Q: What does DFT-r2SCAN give for Y2OsB6 (space group Pbam)?
A: The single-crystal elastic constant C11 is 468 GPa, the single-crystal elastic constant C12 is 60.4 GPa, the single-crystal elastic constant C13 is 109 GPa, the single-crystal elastic constant C22 is 499 GPa, the single-crystal elastic constant C23 is 92.5 GPa and the single-crystal elastic constant C33 is 443 GPa.

Q: What does DFT-r2SCAN give for orthorhombic Y₈Si₁₁ (space group Imm2)?
A: The EPC constant λ is 0.35, the percentage of the electron-phonon coupling constant λ from the three lowest branches is 11 %, the SC transition temperature (Tc) is 0.12 K, the anisotropic superconducting transition temperature is 0.17 K, the McMillan superconducting critical temperature is 0.14 K and the superconducting transition temperature from the Allen–Dynes formula is 0.14 K.

Task: estimate the DFT-PBEsol result for orthorhombic HfIrSi (space group Pnma).
Answer: formation energy from the elements -1.1 eV atom⁻¹

Q: What does DFT-r2SCAN give for Ba3B6O11F2 (space group P21)?
A: The bulk/shear modulus ratio is 1.99, the speed of sound (longitudinal) is 6.00 km/s, the v_t is 3.29 km/s, the average sound speed v_avg is 3.67 km/s, the Debye temperature θ_D is 476 K and the κ_min is 1.3 W m⁻¹ K⁻¹.